When tetragonal Al<sub>3</sub>PBi<sub>2</sub> in P4/mmm, #123 is calculated with PET-MAD-S 1.6 (machine-learned potential), the unit cell volume (6 atoms) is 127.9 Å³.

We ran r²SCAN on tetragonal AuCo<sub>2</sub>Zr<sub>3</sub> in P4/mmm, #123 and found that its unit cell volume is 106.0 Å³ and its number of formula units Z is 1.

When orthorhombic Sn<sub>2</sub>Cr<sub>2</sub>S<sub>5</sub> in Pnma, #62 is calculated with r2SCAN+rVV10, the unit cell volume (36 atoms) is 759.6 Å³.

When Ca6PSbCl6 in P4/mmm is calculated with PET-OMAD-S (machine-learned potential), the unit cell volume is 380.9 Å³ and the number of formula units Z is 1.

When hexagonal InZr<sub>4</sub>SiC<sub>2</sub> in P-6m2, #187 is calculated with r²SCAN, the unit cell volume (8 atoms) is 138.5 Å³.

We ran HISS on SmCu2Ge2 in I4/mmm (remark: not the ground state) and found that its unit cell volume is 181.2 Å³ and its number of atoms in the cell is 10.

We ran r²SCAN on ScTi2Cu4 in I4/mmm and found that its unit cell volume (Z = 2) is 201.6 Å³ and its volume per atom is 14.40 Å³.

We ran r²SCAN on cubic MnS<sub>2</sub> in Pa-3, #205 and found that its unit cell volume (12 atoms) is 168.6 Å³ and its volume per atom is 14.05 Å³.

When SnGe4S4Te in R3m is calculated with PET-OMAD-S (machine-learned potential), the unit cell volume (hexagonal axes, 30 atoms) is 645.8 Å³.

We ran r2SCAN+rVV10 on tetragonal Ir<sub>2</sub>RbSb<sub>2</sub> in I4/mmm, #139 and found that its unit cell volume is 258.7 Å³, its number of atoms in the cell is 10 and its volume per atom is 25.87 Å³.

We ran r²SCAN on cubic AuMnGe in F-43m, #216 and found that its unit cell volume (12 atoms) is 227.6 Å³.

When Sc2AlBiO6 in R3 is calculated with PBE, the unit cell volume (hexagonal axes) is 356.3 Å³, the number of formula units Z is 3 and the volume per atom is 11.88 Å³.